Simulation summary

Formula; Symmetry; Case; Method; Phonon frequency at which cumulative κ_lat reaches 50% of the total [1/cm]; Phonon frequency at which cumulative κ_lat reaches 90% of the total [1/cm]
CuAl3P2Se2; P-4m2; T = 300 K; DFT-r2SCAN; 51; 218
MgSi23; Pm-3n; T = 600 K; DFT-r2SCAN; 65; 240
KLuS2 (potassium lutetium sulfide); R-3m; T = 600 K; DFT-r2SCAN; 61; 123
MgZnS2; I-42d; at 600 K; DFT-r2SCAN; 44; 124
Cs2Zr(IO3)6; R-3; T = 300 K; DFT-r2SCAN; 28; 192
Ba4SnSb4; P42/nmc; T = 600 K; r2SCAN+rVV10; 25; 67
Ba3ThSe7; Imm2; T = 300 K; r2SCAN+rVV10; 32; 82
SrMg14FeO16; Pmmm; T = 300 K; r2SCAN+U; 127; 417
SrCaSn; Pnma; T = 600 K; DFT-r2SCAN; 42; 78
CuGa5O8; F-43m; T = 600 K; DFT-r2SCAN; 59; 353
AlCr2VO6; R3; T = 600 K; r2SCAN+U; 117; 265
high-temperature clinoenstatite (magnesium metasilicate); -; T = 600 K; DFT-r2SCAN; 98; 419
ZnV3O7; P-1; T = 300 K; r2SCAN+U; 52; 220
Ca2BiCrO6; P21/m; at 300 K; r2SCAN+U; 61; 224
β-lanthanum disulfide; -; T = 600 K; DFT-r2SCAN; 51; 132
double perovskite Sr2MnMoO6; P21/c; T = 300 K; r2SCAN+U; 55; 208